crystal, space group, system, method, result
scheelite-type lutetium vanadate, -, "Vac_O⁰, μ_O at the O-rich limit", r²SCAN, formation enthalpy 4.75 eV
tantalum indium antimonide (Ta6InSb), Pm-3, -, r²SCAN, reflectivity at 450 nm 50 %; reflectivity at 550 nm 55 %; reflectivity at 633 nm 57 %; reflectivity at 650 nm 56 %
cubic Laves phase Co2Sc, -, -, r²SCAN, magnetic moment per atom 0.70 μB/atom
C19H10O3, P-1, -, r2SCAN+rVV10, calculated minimum direct band gap 1.98 eV